Calculated properties

We ran DFT (PBEsol) on Co1 Mo1 [P4/mmm] (+2% biaxial strain in the (001) plane) and found that its lowest optical phonon at the zone centre (negative if imaginary) is 174.1 cm⁻¹.
We ran HSE06 hybrid DFT on K2 Np1 O6 Sr2 [C2/m] and found that its calculated least direct gap is 4.36 eV.
We ran r2SCAN meta-GGA on FeIrAs4 [P2/m] and found that its mean Bader basin volume (Fe) is 10.9 Å³, its mean Bader basin volume (Ir) is 17.8 Å³ and its mean Bader basin volume (As) is 17.5 Å³.
We ran r2SCAN meta-GGA on Ca8CdTl2 [C2/m] and found that its magnetisation is 0.006 T and its spin polarisation at Fermi level is 24 %.
We ran DFT-LDA on Ba3Be3As2PH3 [R3] and found that its formation energy is -0.8 eV per atom.
When Ba1 Mg1 Te2 [Pnma] is calculated with r2SCAN+rVV10, the isochoric specific heat at 298 K is 0.232 J/(g K).
When P2 S6 Zn1 [C2/c] (at 300 K) is calculated with r2SCAN meta-GGA, the lattice thermal conductivity within one 100 nm grain (a) is 1.7 W/(m K), the lattice thermal conductivity within one 100 nm grain (b) is 1.6 W/(m K) and the lattice thermal conductivity within one 100 nm grain (c) is 2.0 W/(m K).
When Bi1 Cl1 F3 Rb1 [C2/m] is calculated with r2SCAN meta-GGA, the electron effective mass is 1.10 electron masses.
When C₁₈H₁₂N₂S₂ [P1̄] (at 8 GPa) is calculated with BEEF-vdW (remark: doubtful: the cell isn't fully relaxed), the calculated band gap is 0.0 eV.
When hole-type charge carriers in CsCa(N₃)₃·H₂O [P1̄] is calculated with HSE06 with spin–orbit coupling (remark: The holes are so heavy that they may hop rather than move in bands, which the calculation assumes), the Seebeck coefficient at 900 K (doping 1e+18 per cm³) is 835 μV/K, the Seebeck coefficient at 900 K (doping 1e+19 per cm³) is 637 μV/K, the Seebeck coefficient at 900 K (doping 1e+20 per cm³) is 439 μV/K and the Seebeck coefficient at 900 K (doping 1e+21 per cm³) is 245 μV/K.
We ran DFT (PBEsol) on CuZnHgBSe4 [I-4] (remark: doubtful: the gap is so narrow that the bands may be inverted) and found that its hole mass (harmonic mean over directions) is 0.199 m_e.
When SrCa3Si2 [P21/m] is calculated with HSE06 hybrid DFT, the calculated band gap is 0.8 eV.